With r2SCAN+U, we obtain for GaCoLa2O6 in No. 148 a bulk-to-shear modulus ratio of 2.63, a longitudinal speed of sound of 6.32 km s⁻¹, a transverse wave speed c_T of 3.18 km s⁻¹, a Debye velocity of 3.56 km s⁻¹, a Debye temperature (Θ_D) of 472 K and a minimum lattice thermal conductivity κ_min of 1.4 W/(m K).